First-principles data

- Sc<sub>2</sub>Ag (#63): r²SCAN energy above the hull (EAH) 42 meV atom⁻¹, cohesive energy 3.80 eV atom⁻¹, N(E<sub>F</sub>) 1.20 per eV per atom, bare Sommerfeld coefficient 8.49 mJ/(mol K²), density ρ 5.09 g/cm3
- Y<sub>2</sub>Ni<sub>2</sub>Ge<sub>3</sub> (#63): r²SCAN energy above the hull (EAH) 29 meV atom⁻¹, cohesive energy 4.93 eV atom⁻¹, N(E<sub>F</sub>) 0.46 per eV per atom, bare Sommerfeld coefficient 7.56 mJ/(mol K²), density ρ 6.97 g/cm3
- Y6C2Se3S (C2/m): r²SCAN energy above the hull (EAH) 0.0 meV atom⁻¹, cohesive energy 5.91 eV atom⁻¹, N(E<sub>F</sub>) 0.33 per eV per atom, bare Sommerfeld coefficient 9.2 mJ/(mol K²), density ρ 5.44 g/cm3
- Ca<sub>2</sub>PdSn<sub>2</sub> (#127): r²SCAN energy above the hull (EAH) 89 meV atom⁻¹, cohesive energy 3.68 eV atom⁻¹, N(E<sub>F</sub>) 0.24 per eV per atom, bare Sommerfeld coefficient 2.85 mJ/(mol K²), density ρ 5.52 g/cm3, E<sub>form</sub> (SOC) -0.720 eV atom⁻¹
- Dy<sub>3</sub>Ru<sub>4</sub>Al<sub>12</sub> (#194): r²SCAN energy above the hull (EAH) 0.0 meV atom⁻¹, N(E<sub>F</sub>) 0.39 per eV per atom, bare Sommerfeld coefficient 17.3 mJ/(mol K²), density ρ 6.39 g/cm3, total mag. moment w/o 4f contribution 0.73 μB per formula unit [observed: density 6.3 g/cm³ (Gd3Ru4Al12 type, single crystal, 298 K)]
- Ca2YZn4Si4 (Immm): r²SCAN energy above the hull (EAH) 5 meV atom⁻¹, cohesive energy 3.49 eV atom⁻¹, N(E<sub>F</sub>) 0.32 per eV per atom, bare Sommerfeld coefficient 8.2 mJ/(mol K²), density ρ 4.31 g/cm3
- Mg<sub>17</sub>IrAl<sub>11</sub> (#8): r²SCAN energy above the hull (EAH) 24 meV atom⁻¹, cohesive energy 2.70 eV atom⁻¹, N(E<sub>F</sub>) 0.32 per eV per atom, bare Sommerfeld coefficient 22.0 mJ/(mol K²), density ρ 2.69 g/cm3, E<sub>form</sub> (SOC) -0.089 eV atom⁻¹
- CeNi<sub>4</sub>Si (#65): r²SCAN energy above the hull (EAH) 0.0 meV atom⁻¹, cohesive energy 5.10 eV atom⁻¹, N(E<sub>F</sub>) 0.79 per eV per atom, bare Sommerfeld coefficient 11.22 mJ/(mol K²), density ρ 8.25 g/cm3
- HfNb<sub>4</sub>Sb<sub>4</sub> (#87): r²SCAN energy above the hull (EAH) 52 meV atom⁻¹, cohesive energy 5.07 eV atom⁻¹, N(E<sub>F</sub>) 0.43 per eV per atom, bare Sommerfeld coefficient 9.18 mJ/(mol K²), density ρ 8.76 g/cm3, E<sub>form</sub> (SOC) -0.373 eV atom⁻¹
- SrNiS<sub>2</sub> (#129): r²SCAN energy above the hull (EAH) 92 meV atom⁻¹, cohesive energy 4.47 eV atom⁻¹, N(E<sub>F</sub>) 0.10 per eV per atom, bare Sommerfeld coefficient 0.96 mJ/(mol K²), density ρ 4.31 g/cm3
- WPd<sub>9</sub>Zn<sub>2</sub> (#123): r²SCAN energy above the hull (EAH) 35 meV atom⁻¹, cohesive energy 4.24 eV atom⁻¹, N(E<sub>F</sub>) 0.58 per eV per atom, bare Sommerfeld coefficient 16.4 mJ/(mol K²), density ρ 12.01 g/cm3, E<sub>form</sub> (SOC) -0.252 eV atom⁻¹
- IrSi2 (Fm-3m): r²SCAN energy above the hull (EAH) 58 meV atom⁻¹, cohesive energy 6.02 eV atom⁻¹, N(E<sub>F</sub>) 0.31 per eV per atom, bare Sommerfeld coefficient 2.16 mJ/(mol K²), density ρ 9.02 g/cm3, E<sub>form</sub> (SOC) -0.532 eV atom⁻¹
- Zn<sub>3</sub>GaCr<sub>8</sub>S<sub>16</sub> (#160): r²SCAN energy above the hull (EAH) 8 meV atom⁻¹, cohesive energy 3.98 eV atom⁻¹, N(E<sub>F</sub>) 0.24 per eV per atom, bare Sommerfeld coefficient 15.7 mJ/(mol K²), density ρ 3.96 g/cm3
- Ca<sub>4</sub>MgZn<sub>2</sub> (#166): r²SCAN energy above the hull (EAH) 68 meV atom⁻¹, cohesive energy 1.96 eV atom⁻¹, N(E<sub>F</sub>) 0.66 per eV per atom, bare Sommerfeld coefficient 10.92 mJ/(mol K²), density ρ 2.55 g/cm3
- C (#194): r2SCAN+rVV10 energy above the hull (EAH) 4 meV atom⁻¹, cohesive energy 7.71 eV atom⁻¹, N(E<sub>F</sub>) 0.013 per eV per atom, bare Sommerfeld coefficient 0.03 mJ/(mol K²), density ρ 2.24 g/cm3 [observed: C (diamond, Fd-3m): cohesive energy 170 kcal/mol (approximate); C (graphite, P63/mmc): Sommerfeld coefficient 0.0138 mJ/(mol K²) (single crystal, natural crystal, measured down to 0.4 K, low-temperature calorimetry); C (hexagonal, P63/mmc): density 2.25 g/cm³ (293 K)]
- LaY5As6 (C2/m): r2SCAN+rVV10 energy above the hull (EAH) 13 meV atom⁻¹, cohesive energy 5.51 eV atom⁻¹, N(E<sub>F</sub>) 0.08 per eV per atom, bare Sommerfeld coefficient 2.2 mJ/(mol K²), density ρ 5.65 g/cm3
- Sc<sub>4</sub>CoRh (#15): r²SCAN energy above the hull (EAH) 51 meV atom⁻¹, cohesive energy 4.80 eV atom⁻¹, N(E<sub>F</sub>) 0.63 per eV per atom, bare Sommerfeld coefficient 8.94 mJ/(mol K²), density ρ 4.82 g/cm3
- Fe<sub>2</sub>Pd<sub>8</sub>As (#12): r²SCAN energy above the hull (EAH) 64 meV atom⁻¹, cohesive energy 4.28 eV atom⁻¹, N(E<sub>F</sub>) 0.53 per eV per atom, bare Sommerfeld coefficient 13.9 mJ/(mol K²), density ρ 10.65 g/cm3
- YAg3Zn2 (P63/mmc): r²SCAN energy above the hull (EAH) 61 meV atom⁻¹, cohesive energy 2.82 eV atom⁻¹, N(E<sub>F</sub>) 0.43 per eV per atom, bare Sommerfeld coefficient 6.06 mJ/(mol K²), density ρ 8.07 g/cm3
- YRh<sub>4</sub>CuSn<sub>2</sub> (#166): r²SCAN energy above the hull (EAH) 22 meV atom⁻¹, cohesive energy 5.11 eV atom⁻¹, N(E<sub>F</sub>) 0.34 per eV per atom, bare Sommerfeld coefficient 6.48 mJ/(mol K²), density ρ 10.16 g/cm3, E<sub>form</sub> (SOC) -0.565 eV atom⁻¹
- NiIn<sub>2</sub>SnTe (#123): r2SCAN+rVV10 energy above the hull (EAH) 139 meV atom⁻¹, cohesive energy 3.40 eV atom⁻¹, N(E<sub>F</sub>) 0.22 per eV per atom, bare Sommerfeld coefficient 2.60 mJ/(mol K²), density ρ 7.20 g/cm3, E<sub>form</sub> (SOC) -0.165 eV atom⁻¹
- La<sub>2</sub>Al<sub>2</sub>Sn (#63): r²SCAN energy above the hull (EAH) 3 meV atom⁻¹, cohesive energy 4.35 eV atom⁻¹, N(E<sub>F</sub>) 0.43 per eV per atom, bare Sommerfeld coefficient 5.10 mJ/(mol K²), density ρ 5.32 g/cm3, E<sub>form</sub> (SOC) -0.695 eV atom⁻¹
- anti-Th3P4-type Pr<sub>4</sub>Bi<sub>3</sub>: r2SCAN+rVV10 energy above the hull (EAH) 23 meV atom⁻¹, N(E<sub>F</sub>) 0.84 per eV per atom, bare Sommerfeld coefficient 13.86 mJ/(mol K²), density ρ 8.61 g/cm3, total mag. moment w/o 4f contribution 2.37 μB per formula unit, E<sub>form</sub> (SOC) -1.032 eV atom⁻¹
- cubic spinel CuRh<sub>2</sub>O<sub>4</sub>: r2SCAN+U energy above the hull (EAH) 36 meV atom⁻¹, N(E<sub>F</sub>) 0.72 per eV per atom, bare Sommerfeld coefficient 11.90 mJ/(mol K²), density ρ 7.13 g/cm3
- SrPdPtSn2 (P4/nmm): r²SCAN energy above the hull (EAH) 34 meV atom⁻¹, cohesive energy 4.40 eV atom⁻¹, N(E<sub>F</sub>) 0.43 per eV per atom, bare Sommerfeld coefficient 5.05 mJ/(mol K²), density ρ 8.95 g/cm3, E<sub>form</sub> (SOC) -0.757 eV atom⁻¹
- MnPtSe<sub>4</sub> (#10): r2SCAN+rVV10 energy above the hull (EAH) 27 meV atom⁻¹, cohesive energy 3.94 eV atom⁻¹, N(E<sub>F</sub>) 0.13 per eV per atom, bare Sommerfeld coefficient 1.86 mJ/(mol K²), density ρ 7.28 g/cm3, E<sub>form</sub> (SOC) -0.532 eV atom⁻¹
- HfCo<sub>4</sub>Zn<sub>8</sub> (#139): r²SCAN energy above the hull (EAH) 25 meV atom⁻¹, cohesive energy 2.95 eV atom⁻¹, N(E<sub>F</sub>) 0.45 per eV per atom, bare Sommerfeld coefficient 13.7 mJ/(mol K²), density ρ 8.93 g/cm3, E<sub>form</sub> (SOC) -0.100 eV atom⁻¹
- Sc3MnGa2 (Cmmm): r²SCAN energy above the hull (EAH) 66 meV atom⁻¹, cohesive energy 3.97 eV atom⁻¹, N(E<sub>F</sub>) 0.72 per eV per atom, bare Sommerfeld coefficient 10.26 mJ/(mol K²), density ρ 4.82 g/cm3
- Ag<sub>8</sub>ZnGa<sub>2</sub> (#12): r²SCAN energy above the hull (EAH) 28 meV atom⁻¹, cohesive energy 2.73 eV atom⁻¹, N(E<sub>F</sub>) 0.24 per eV per atom, bare Sommerfeld coefficient 6.3 mJ/(mol K²), density ρ 9.64 g/cm3
- CaAg<sub>4</sub>Si<sub>2</sub> (#65): r²SCAN energy above the hull (EAH) 31 meV atom⁻¹, cohesive energy 3.46 eV atom⁻¹, N(E<sub>F</sub>) 0.31 per eV per atom, bare Sommerfeld coefficient 5.11 mJ/(mol K²), density ρ 6.75 g/cm3
- Zr<sub>2</sub>CuAl<sub>4</sub> (#63): r²SCAN energy above the hull (EAH) 57 meV atom⁻¹, cohesive energy 4.74 eV atom⁻¹, N(E<sub>F</sub>) 0.46 per eV per atom, bare Sommerfeld coefficient 7.70 mJ/(mol K²), density ρ 4.91 g/cm3
- TiNb2Ga2 (P4/mbm): r²SCAN energy above the hull (EAH) 27 meV atom⁻¹, cohesive energy 5.09 eV atom⁻¹, N(E<sub>F</sub>) 0.73 per eV per atom, bare Sommerfeld coefficient 8.55 mJ/(mol K²), density ρ 7.47 g/cm3